Task: give the experimental result for Tm.
Answer: Sommerfeld coefficient 22.3 mJ/(mol K²)

Q: What Sommerfeld coefficient has been measured for PrTi2Al20 (Fd-3m, CeCr2Al20 type, approximate, 4f part after subtracting La analogue, 2-10 K above quadrupole order)?
A: 100 mJ/(mol K²).

Task: give the experimental result for URuGa (P-62m, ZrNiAl type, low-temperature C/T, lowest T or extrapolated to 0 K).
Answer: Sommerfeld coefficient 51.9 mJ/(mol K²)

Task: give the experimental result for YbRh2Si2 (approximate, inside antiferromagnetic phase).
Answer: Sommerfeld coefficient 1700 mJ/(mol K²)